First-principles data

Crystal	Space group	Theory	Result	experiment
Pt	-	DFT (PBEsol)	mean linear thermal expansion coefficient at 300 K 8.289 10⁻⁶/K; mean Grüneisen parameter at 300 K 2.577; heat capacity at constant pressure at 300 K 25.79 J/(mol K); entropy at 298.15 K 40.89 J/(mol K)	linear thermal expansion coefficient = 9.1 10⁻⁶/K (298 to 373 K), Grüneisen parameter = 2.54 (fcc, 298 K, from expansion, compressibility and heat capacity), heat capacity = 25.9 J/(mol K) (fcc, 298 K), standard entropy = 41.63 J/(mol K) (298.15 K)
rock-salt KBr	Fm-3m	DFT (PBEsol)	mean linear thermal expansion coefficient at 300 K 39.66 10⁻⁶/K; mean Grüneisen parameter at 300 K 1.598; heat capacity at constant pressure at 300 K 51.84 J/(mol K); entropy at 298.15 K 96.30 J/(mol K)	linear thermal expansion coefficient = 43 10⁻⁶/K (cubic, single crystal), Grüneisen parameter = 1.45, heat capacity = 52.4 J/(mol K) (300 K), standard entropy = 95.9 J/(mol K) (298 K)
ZrTiTc	I4mm, tetragonal	a learned potential, harmonic, on a structure that the potential relaxed and DFT didn't	ratio of the lowest phonon gap's upper edge to its lower (1 if there is no gap) by a learned potential 1; zero-point energy by a learned potential 31.0 meV per atom; vibrational entropy at 298 K by a learned potential 97.5 J/(mol K)	-
PbTaO₄	C2/c, monoclinic	PET-MAD, harmonic, on a structure that the potential relaxed and DFT didn't	ratio of the lowest phonon gap's upper edge to its lower (1 if there is no gap) by a learned potential 1.03; zero-point energy by a learned potential 60.9 meV per atom; vibrational entropy at 298 K by a learned potential 139.2 J/(mol K)	-